DFT results

Within optPBE-vdW, TlSe-type In$_{0.5}$Ga$_{0.5}$Se is found to have a unit-cell volume of 434.2 Å³ and a number of atoms in the cell of 16.